Calculated properties

the Sc-Mg-In compound Sc<sub>3</sub>MgIn<sub>4</sub> (space group I4/mmm, no. 139) was studied in r2SCAN, where its volume of the conventional unit cell equals 353.9 Å³ and its number of atoms in the cell equals 16.